{"formula": "VIn₂Cl₂F₂", "sg": "No. 12", "xc": "r2SCAN+U+rVV10", "E_hull [meV per atom]": 47, "mass per unit volume [g/cm^3]": 4.36}
{"formula": "GaInZnO₄", "sg": "No. 63", "case": "positive charge carriers (holes)", "xc": "HSE06 with spin–orbit coupling", "Seebeck coefficient at 300 K and a carrier concentration of 1e+18 cm⁻³ [uV/K]": 689, "Seebeck coefficient at 300 K and a carrier concentration of 1e+19 cm⁻³ [uV/K]": 491, "Seebeck coefficient at 300 K and a carrier concentration of 1e+20 cm⁻³ [uV/K]": 299, "Seebeck coefficient at 300 K and a carrier concentration of 1e+21 cm⁻³ [uV/K]": 132}
{"formula": "Mo2Co3Ir3", "sg": "P-6m2", "xc": "DFT (r2SCAN)", "calculated band gap [eV]": 0.0}
{"formula": "HfLa₇", "sg": "No. 225", "xc": "DFT (r2SCAN)", "calculated band gap [eV]": 0.0}
{"formula": "Mo₂TiC₂", "sg": "No. 15", "case": "(101̄) face", "xc": "r2SCAN+rVV10", "γ_surf [J m-2]": 2.4}
{"formula": "V₂Tl₃LiCl₉", "sg": "No. 12", "xc": "r2SCAN+U", "TCW [K]": 58}
{"formula": "Ta₃N₄", "sg": "No. 139", "xc": "r2SCAN+rVV10, from the optical spectrum", "Drude plasma frequency [eV]": 6.87}
{"formula": "InCu₃CaS₄", "sg": "No. 40", "xc": "DFT (r2SCAN)", "mh* (harmonic average over directions) [m₀]": 0.754, "50th-percentile optical transition energy [eV]": 4.916}